Simulation summary

Crystal & Symmetry & Method & States at the Fermi level [per eV per atom] \\
\hline
La2Ir5Ge3 & Ibam, no. 72 & r2SCAN & 0.56 \\
Ca2MgSn2 & P4/mbm & r2SCAN & 0.33 \\
Mg2Zn2Ga & Immm, no. 71 & r2SCAN & 0.24 \\
Mg2RhSn2 & C2/m, no. 12 & r2SCAN & 0.37 \\
Mg7Ag3 & C2/m, no. 12 & r2SCAN & 0.26 \\
RhPt & P4/mmm & r2SCAN & 1.69 \\
La6PdTe5 & C2/m, no. 12 & r2SCAN+rVV10 & 0.52 \\
TiNbVAl & F-43m & r2SCAN & 0.33 \\
Sr4PdAg & C2/c, no. 15 & r2SCAN & 0.58 \\
ErCuAl & P-62m, no. 189 & r2SCAN & 0.58 \\
NbNi2S3 & P21/m & r2SCAN+rVV10 & 0.52 \\
ScVGe & I4/mmm, no. 139 & r2SCAN & 0.46 \\